{"formula": "CoAu3Zn4", "sg": "P4/mmm", "xc": "r²SCAN", "Co 3d partial density of states at the Fermi level per eV per Co atom": 0.47, "Au 5d partial density of states at the Fermi level per eV per Au atom": 0.056, "Zn 3d partial density of states at the Fermi level per eV per Zn atom": 0.007}